r2SCAN+rVV10 predicts that C17H15ClO2 (P21) has a theoretical E_g^dir of 2.08 eV.
r2SCAN+rVV10 gives Nd4N2Te3 (Pnma) (at 600 K) a frequency ω at which the normalized cumulative κ_L of 100 nm grains reaches 50% of 39 cm⁻¹ and a frequency ω at which the normalized cumulative κ_L of 100 nm grains reaches 90% of 434 cm⁻¹.